DFT results

InAl₅N₃As₃ [#156] was studied in PBEsol, where its cell volume V equals 195.5 Å³ and its number of formula units Z equals 1.
Within r²SCAN, CdSc₄Hf(AsO₄)₆ [#44] is found to have a volume of the conventional unit cell (Z = 2) of 846.0 Å³.
Within LDA, Co₂GeSi [#4] is found to have a volume of the unit cell of 88.42 Å³ and a number of formula units Z of 2.
Within r²SCAN+rVV10, Rb₆SnBr₈ [#148] is found to have a unit-cell volume (hexagonal axes) of 1705 Å³ and a number of formula units Z of 3.
Ti₆BP₂ [#189] was studied in r²SCAN, where its unit-cell volume (Z = 1) equals 125.7 Å³.
zinc-blende SiGe [F-43m] was studied in GFN1-xTB (tight binding), where its unit cell volume (8 atoms) equals 185.1 Å³.
SrMoS4 [I41/amd] was studied in optB88-vdW, where its unit-cell volume (24 atoms) equals 682.1 Å³.
TiAl2 [P63/mmc] was studied in r²SCAN, where its volume of the conventional unit cell equals 189.7 Å³ and its number of formula units Z equals 4.
magnesium metasilicate (MgSiO₃) [#155] was studied in SCAN, where its cell volume V (hexagonal axes) equals 257.7 Å³ and its number of atoms in the cell equals 30.
Within rev-vdW-DF2, SrCaSn₂TeS₃ [#6] is found to have a conventional cell volume (8 atoms) of 226.8 Å³.
Ni3Sb4O6F6 [I-43m] was studied in r²SCAN+U, where its cell volume equals 532.4 Å³, its number of formula units Z equals 2 and its volume per atom equals 14.01 Å³.
InGa₂Al₂P₅ [#44] was studied in LDA, where its cell volume V (20 atoms) equals 416.4 Å³.
Within r²SCAN+rVV10, thallium cobalt trichloride (TlCoCl₃) [#194] is found to have a cell volume of 235.4 Å³ and a number of formula units Z of 2.
MnFeB₂ [#38] was studied in PBEsol, where its cell volume equals 63.35 Å³, its number of formula units Z equals 2 and its volume per atom equals 7.919 Å³.
Within r²SCAN, CaCuSn₄ [#63] is found to have a unit cell volume of 601.2 Å³ and a number of formula units Z of 4.
Ti₃GaN₄ [#221] was studied in PBEsol, where its volume of the unit cell equals 75.60 Å³ and its number of atoms in the cell equals 8.